Computed values

crystal; space group; system; functional; remark; result
Rb₂HgSnTe₄; I4̄2m, no. 121; conduction-band electrons; r2SCAN + SOC; The undoped crystal's own electrons and holes change the coefficient by 10 μV/K or more up to 10¹⁸ per cm³ at 900 K, and the second set's often at heavier doping and lower temperature too. Those values hang on the gap, and on giving electrons and holes the same relaxation time. r2SCAN usually makes a gap too narrow. HSE06 gives these bands a gap of 1.00 eV; "(S²σ/τ)_max at T = 300 K subject to abs(S) ≥ 100 μV/K 2.2 ×10¹⁰ W/(m K² s); (S²σ/τ)_max at T = 600 K subject to abs(S) ≥ 100 μV/K 6.0 ×10¹⁰ W/(m K² s); (S²σ/τ)_max at T = 900 K subject to abs(S) ≥ 100 μV/K 24 ×10¹⁰ W/(m K² s)"
Ge5Se4S; C2/m; holes; HSE06 + SOC; -; "(S²σ/τ)_max at T = 300 K subject to abs(S) ≥ 100 μV/K 3.5 ×10¹⁰ W/(m K² s); (S²σ/τ)_max at T = 600 K subject to abs(S) ≥ 100 μV/K 13 ×10¹⁰ W/(m K² s)"
K2Se2; P-62m; electrons; HSE06 + SOC; -; "(S²σ/τ)_max at T = 300 K 28 ×10¹⁰ W/(m K² s); (S²σ/τ)_max at T = 600 K 68 ×10¹⁰ W/(m K² s); (S²σ/τ)_max at T = 900 K 100 ×10¹⁰ W/(m K² s)"
Li3Sc(BO3)2; P21/c; electrons; r2SCAN + SOC; -; "(S²σ/τ)_max at T = 300 K 9.7 ×10¹⁰ W/(m K² s); (S²σ/τ)_max at T = 600 K 14 ×10¹⁰ W/(m K² s); (S²σ/τ)_max at T = 900 K 14 ×10¹⁰ W/(m K² s)"